DFT results

crystal	symmetry	functional	result
Y6P3Te2S	C2/m	PBEsol	cell volume (24 atoms) 570.2 Å³
ordered Hf0.5Ti0.5O2	P4/mmm	PBEsol	volume of the unit cell 59.20 Å³; number of atoms in the cell 6; volume per atom 9.867 Å³
Ba2CuHg	R3m	r²SCAN	cell volume V (hexagonal axes, 12 atoms) 488.4 Å³
Cs2MnS4Ti	Fddd	r²SCAN+rVV10	volume of the conventional unit cell (Z = 8) 1971 Å³; volume per atom 30.79 Å³